DFT results

MoNiTi2 (space group Cmmm, no. 65)
functional: AM05
conventional cell volume: 113.7 Å³
number of formula units Z: 2

zincblende InP (space group F-43m, no. 216)
functional: DFT-LDA
volume of the unit cell: 200.9 Å³
number of atoms in the cell: 8

CaIrO6Sc (space group P-31c, no. 163)
functional: r2SCAN meta-GGA
conventional cell volume (18 atoms): 234.7 Å³

fcc La
functional: r2SCAN meta-GGA
unit cell volume (4 atoms): 147.2 Å³

O4TiV (space group I-4m2, no. 119)
functional: PET-OMat-S (machine-learned potential)
volume of the conventional unit cell: 139.3 Å³
number of atoms in the cell: 12
volume per atom: 11.61 Å³

HfS3Se3Zr2 (space group Cm, no. 8)
functional: rev-vdW-DF2
conventional cell volume (18 atoms): 425.9 Å³

C3ScZr3 (space group P2/m, no. 10)
functional: r²SCAN+rVV10
cell volume: 417.5 Å³
number of formula units Z: 4

Al2SiTe (space group I-42d)
functional: r2SCAN meta-GGA
unit-cell volume (Z = 4): 422.9 Å³

Ir2O6SnSr (space group C2/m, no. 12)
functional: HSE06 hybrid DFT
unit cell volume (Z = 2): 292.2 Å³
volume per atom: 14.61 Å³

Sr2Pd5Sb3 (space group Ibam)
functional: r2SCAN meta-GGA
cell volume: 898.8 Å³
number of atoms in the cell: 40
volume per atom: 22.47 Å³

GaLi2Pd (space group F-43m, no. 216)
functional: LAK
cell volume: 233.5 Å³
number of atoms in the cell: 16

Co3Si (space group Fm-3m)
functional: r2SCAN meta-GGA
unit-cell volume: 170.1 Å³
number of formula units Z: 4
volume per atom: 10.63 Å³

Bi2Ca4Sb (space group I-42d, no. 122)
functional: r²SCAN+rVV10
unit-cell volume (28 atoms): 867.4 Å³

As2GaY6 (space group P-62m, no. 189)
functional: DFT (PBEsol)
unit-cell volume (9 atoms): 219.7 Å³

t-HfO2
functional: PW91
unit cell volume: 67.22 Å³
number of atoms in the cell: 6
volume per atom: 11.20 Å³

AlBGa2P4 (space group Pm, no. 6)
functional: DFT (PBEsol)
unit cell volume: 142.6 Å³
number of atoms in the cell: 8

ordered Zr0.5Ti0.5SiO4 (space group P-4m2, no. 115)
functional: PW91
volume of the conventional unit cell: 269.0 Å³
number of atoms in the cell: 12

zinc-blende GaP (space group F-43m)
functional: revPBE+D3
unit-cell volume: 159.3 Å³
number of atoms in the cell: 8

Mo3N4Ti (space group P-3m1, no. 164)
functional: DFT (PBEsol)
unit cell volume: 77.69 Å³
number of formula units Z: 1

aragonite-type BaCO3
functional: r2SCAN meta-GGA
volume of the conventional unit cell: 305.2 Å³
number of atoms in the cell: 20

AsAuBP (space group Pmm2, no. 25)
functional: DFT (PBEsol)
conventional cell volume (4 atoms): 64.22 Å³

Rb2Na2SeTe (space group P4mm)
functional: WC
cell volume V (6 atoms): 201.3 Å³
volume per atom: 33.55 Å³

B4MoTi3W2 (space group Amm2, no. 38)
functional: r2SCAN meta-GGA
unit cell volume: 226.0 Å³
number of formula units Z: 2

AgNiP (space group F-43m, no. 216)
functional: WC
conventional cell volume (12 atoms): 176.6 Å³